LaAsTe (No. 11) by r²SCAN+rVV10 => formation energy from the elements -1.50 eV/atom
YPtGa (No. 62) by r²SCAN => formation energy from the elements -1.20 eV/atom
K2V2HCl5 (No. 38) by r²SCAN+U+rVV10 => formation energy from the elements -1.61 eV/atom
LiSrCl3 (No. 194) by r²SCAN+rVV10 => formation energy from the elements -2.47 eV/atom
iron(II) titanate (FeTiO3) (No. 9) by r²SCANh => formation energy from the elements -2.63 eV/atom; vs measured: FeTiO3 (ilmenite, R-3): formation enthalpy = -1239 kJ/mol, or -2.5688 eV/atom (298 K)
Li5V3O8 (No. 10) by r²SCAN+U => formation energy from the elements -2.46 eV/atom
Au2Ga2Sb (No. 194) by r²SCAN => formation energy from the elements -0.14 eV/atom
ScGaAlN3 (P3m1) by r²SCAN+rVV10 (remark: doubtful: it includes the strain energy of another functional's geometry) => formation energy from the elements -1.32 eV/atom
Ni3Al2Si4 (No. 164) by r²SCAN => formation energy from the elements -0.49 eV/atom
Hg2ZnTe3 (No. 156) by r²SCAN => formation energy from the elements -0.30 eV/atom
Y2InGe2 (No. 127) by r²SCAN => formation energy from the elements -0.81 eV/atom
Ra2GaPN4 (No. 82) by r²SCAN => formation energy from the elements -0.77 eV/atom
In4PSb2As (No. 6) by PBE => formation energy from the elements -0.17 eV/atom
Heusler Ru2NbGa (Fm-3m) by PBE => formation energy from the elements -0.49 eV/atom
rock-salt yttrium monoselenide (No. 225) by r²SCAN => formation energy from the elements -2.01 eV/atom
LiBe2F5 (No. 20) by r²SCAN+rVV10 => formation energy from the elements -3.42 eV/atom
Er2Al3Si2 (C2/m) by r²SCAN => formation energy from the elements -0.58 eV/atom
cesium chromium trichloride (CsCrCl3) (No. 15) by r²SCAN+U => formation energy from the elements -1.78 eV/atom
Ni3Pb2S2 (No. 199) by r²SCAN => formation energy from the elements -0.37 eV/atom
Ca2Co3Ge4Si (No. 72) by r²SCAN => formation energy from the elements -0.38 eV/atom
HfZnGa3 (No. 123) by PBE => formation energy from the elements -0.28 eV/atom
CaGaC3 (P6/mmm) by r²SCAN => formation energy from the elements -0.29 eV/atom
NbSe2I2 (No. 12) by r²SCAN+rVV10 => formation energy from the elements -0.68 eV/atom
NaLi2BN2 (No. 139) by PBEsol => formation energy from the elements -0.76 eV/atom